First-principles data

| formula | symmetry | method | result |
|---|---|---|---|
| HfTaSi | Pnma | PET-OMat-S (machine-learned potential) | cell volume V 212.7 Å³; number of atoms in the cell 12 |
| S2Se4Sn3 | P3m1 | LDA | cell volume V (9 atoms) 212.1 Å³; volume per atom 23.57 Å³ |